Calculated properties

Within PET-OMat-S (machine-learned potential), SiC [P3m1, #156] is found to have a unit cell volume (Z = 3) of 65.39 Å³ and a volume per atom of 10.90 Å³. UY2Sr3N6 [C2/m, #12] was studied in r2SCAN, where its unit cell volume (Z = 2) equals 388.1 Å³. Au2BaS2 [I4_1/amd, #141] was studied in r2SCAN+rVV10, where its unit cell volume equals 526.0 Å³ and its number of atoms in the cell equals 20. Ga2NiCo [P4mm, #99] was studied in r2SCAN, where its unit cell volume equals 140.7 Å³ and its number of formula units Z equals 3.